First-principles data

We ran r2SCAN+U shifted to the HSE06 gap on sigma-Ni2P2O7 and found that its refractive index at 589 nm in a direction 8° from the a axis is 1.75, its RI at 589 nm (close to the ab-plane normal) is 1.76 and its refractive index along the b axis at 589 nm is 1.76.